Computed values

Mg₂S₃Zn (Cc) | r2SCAN meta-GGA | unit cell volume: 517.2 Å³ | number of atoms in the cell: 24 | volume per atom: 21.55 Å³
Ag₂Mg₅Sb₄ (I-42m) | r2SCAN meta-GGA | unit cell volume: 589.8 Å³ | number of atoms in the cell: 22 | volume per atom: 26.81 Å³
KZn4(BO3)3 (P2/c) | RPBE | unit cell volume: 471.6 Å³ | number of atoms in the cell: 34 | volume per atom: 13.87 Å³
Nb₂O₅Rb (Cmmm) | PET-MAD-S 1.6 (machine-learned potential) | unit cell volume: 205.0 Å³ | number of formula units Z: 2
Cu₂PdPt₈ (C2/m) | r2SCAN meta-GGA | unit cell volume: 321.6 Å³ | number of atoms in the cell: 22
Cl₅Cs₂Ni (I4mm) | DFT (PBEsol) | unit cell volume (Z = 2): 505.7 Å³ | volume per atom: 31.60 Å³
Pr3GdAl4O12 (R32) | r2SCAN meta-GGA | unit cell volume (hexagonal axes, 60 atoms): 638.4 Å³
BaBiBrO₂ (P4/mmm) | r2SCAN+rVV10 | unit cell volume: 220.6 Å³ | number of formula units Z: 2
L12 MnNi3 (Pm-3m) | CHGNet 0.3.0 (machine-learned potential) | unit cell volume (4 atoms): 44.73 Å³
BaCa₂Ge₃La₃Sn₃ (C2) | SevenNet-0 (machine-learned potential) | unit cell volume: 730.6 Å³ | number of formula units Z: 2
BaMg₂O₈V₂ (I4₁/acd) | r2SCAN meta-GGA | unit cell volume (104 atoms): 1303 Å³
KAgS (Fddd) | r2SCAN+rVV10 | unit cell volume (Z = 16): 1344 Å³